{"compound": "perovskite SrHfS3", "space_group": "Pnma", "method": "r2SCAN meta-GGA", "E_f [eV/atom]": -2.1}
{"compound": "BHfRh3", "space_group": "Pm-3m", "method": "RPA@r2SCAN", "E_f [eV/atom]": -0.8}
{"compound": "AgBiSr", "space_group": "P6_3mc", "method": "r2SCAN meta-GGA", "E_f [eV/atom]": -0.7}
{"compound": "C12H13N5O2", "space_group": "P-1", "method": "r2SCAN+rVV10", "E_f [eV/atom]": -0.1}
{"compound": "C12H14FeN4O6", "space_group": "P-1", "method": "r2SCAN+rVV10", "E_f [eV/atom]": -0.4}
{"compound": "Ca2PtZn6", "space_group": "P-3m1", "method": "r2SCAN meta-GGA", "E_f [eV/atom]": -0.4}
{"compound": "BiRhSe", "space_group": "P213", "method": "r2SCAN+rVV10", "E_f [eV/atom]": -0.5}
{"compound": "MnV3", "space_group": "P4/mmm", "method": "PET-OMat-S (machine-learned potential)", "E_f [eV/atom]": -0.2}
{"compound": "Pd3Se2Te2", "space_group": "C2/m", "method": "r2SCAN meta-GGA", "E_f [eV/atom]": -0.3}
{"compound": "Pt6SnTa", "space_group": "P4/mmm", "method": "DFT (PBEsol)", "E_f [eV/atom]": -0.5}
{"compound": "CrMg14O16V", "space_group": "P4/mmm", "method": "r2SCAN+U", "E_f [eV/atom]": -2.9}
{"compound": "C5H4Br2S4", "space_group": "P21/c", "method": "r2SCAN+rVV10", "E_f [eV/atom]": 0.1}